First-principles data

r2SCAN+U gives Ba4FeTa10O30 (space group Imm2) a field gradient Vzz (Fe) of 17.7 ×10²¹ V/m² and a field gradient's asymmetry (Fe) of 0.34.

DFT-r2SCAN predicts that CsAg2VO4 (space group I-42m) has a field gradient Vzz (Cs) of -2.10 ×10²¹ V/m², a field gradient's asymmetry (Cs) of 0.00, a quadrupole coupling size (Cs) of 0.174 MHz, a highest NQR line (Cs) of 0.037 MHz, a field gradient Vzz (Ag) of 9.51 ×10²¹ V/m² and a field gradient's asymmetry (Ag) of 0.00.

DFT-r2SCAN predicts that skutterudite ThOs4P12 has a field gradient Vzz (Th) of 0.00 ×10²¹ V/m², a field gradient Vzz (P) of -6.52 ×10²¹ V/m² and a field gradient's asymmetry (P) of 0.41.

DFT-r2SCAN gives Sc2CoAs (space group Amm2) a field gradient Vzz (Co) of 4.73 ×10²¹ V/m², a field gradient's asymmetry (Co) of 0.42, a quadrupole coupling size (Co) of 48.0 MHz, a highest NQR line (Co) of 10.1 MHz, a field gradient Vzz (As) of -5.07 ×10²¹ V/m² and a field gradient's asymmetry (As) of 0.37.

r2SCAN+rVV10 predicts that C16H22CdN4O8 (space group P-1) has a field gradient Vzz (Cd) of 9.62 ×10²¹ V/m² and a field gradient's asymmetry (Cd) of 0.46.

DFT-r2SCAN predicts that Ca3Pd6Ga2 (space group Im-3m) has a field gradient Vzz (Ca) of 3.12 ×10²¹ V/m², a field gradient's asymmetry (Ca) of 0.00, a quadrupole coupling size (Ca) of 3.08 MHz, a highest NQR line (Ca) of 0.661 MHz, a field gradient Vzz (Pd) of 9.91 ×10²¹ V/m² and a field gradient's asymmetry (Pd) of 0.43.

DFT-r2SCAN gives Sc2Ni3Pt3 (space group Pmmm) a field gradient Vzz (Sc) of 0.95 ×10²¹ V/m², a field gradient's asymmetry (Sc) of 0.88, a quadrupole coupling size (Sc) of 5.05 MHz and a highest NQR line (Sc) of 0.992 MHz.

DFT-r2SCAN predicts that ordered LaSn0.5Si0.5 (space group P21/m) has a field gradient Vzz (Sn) of -16.2 ×10²¹ V/m², a field gradient's asymmetry (Sn) of 0.65, a field gradient Vzz (Si) of -3.32 ×10²¹ V/m² and a field gradient's asymmetry (Si) of 0.14.